DFT results

* AlN (aluminium nitride), aluminum vacancy (VAl): hybrid DFT (HSE06) (remark: v_Al can rearrange into a lower defect) spin magnetic moment in the 0 charge state 3 μ_B, spin magnetic moment in the -1 charge state 2 μ_B, spin magnetic moment in the -2 charge state 1 μ_B, spin magnetic moment in the -3 charge state 0 μ_B
* m-hafnium(IV) oxide, lutetium-fluorine pair (Lu_Hf–F_i): hybrid DFT (HSE06) (remark: Lu_Hf–F_i can rearrange into a lower defect) spin magnetic moment in the -2 charge state 0 μ_B
* Si (elemental silicon), arsenic-arsenic pair (AsSi–AsSi): hybrid DFT (HSE06) spin magnetic moment in the +2 charge state 0 μ_B, spin magnetic moment in the +1 charge state 1 μ_B, spin magnetic moment in the 0 charge state 0 μ_B
* ordered Hf0.5Zr0.5O2 (space group #7), silicon-silicon pair (SiHf–SiHf), alloy with ordered site occupancy: hybrid DFT (HSE06) spin magnetic moment in the +1 charge state 1 μ_B, spin magnetic moment in the 0 charge state 0 μ_B